DFT results

r²SCAN run on ordered Ba0.5Ca0.5TiO3 (Amm2), at 300 K finished: percentage ratio of third-order to harmonic forces under classical thermal sampling = 15, percent 4-phonon contribution to τ⁻¹ of heat-carrying phonons = 8, off-diagonal contribution to lattice thermal conductivity in percent = 11
r²SCAN+rVV10 run on β-Ge2Hg3K2S8, at 300 K finished: percentage ratio of third-order to harmonic forces under classical thermal sampling = 20, percent 4-phonon contribution to τ⁻¹ of heat-carrying phonons = 13, off-diagonal contribution to lattice thermal conductivity in percent = 18
r²SCAN+U run on Fe2Ge3O8 (C2/m), at 600 K finished: percentage ratio of third-order to harmonic forces under classical thermal sampling = 18, percent 4-phonon contribution to τ⁻¹ of heat-carrying phonons = 9, off-diagonal contribution to lattice thermal conductivity in percent = 10
r²SCAN+U run on HfNi2O6Sn (R3), at 600 K finished: percentage ratio of third-order to harmonic forces under classical thermal sampling = 22, percent 4-phonon contribution to τ⁻¹ of heat-carrying phonons = 6, off-diagonal contribution to lattice thermal conductivity in percent = 7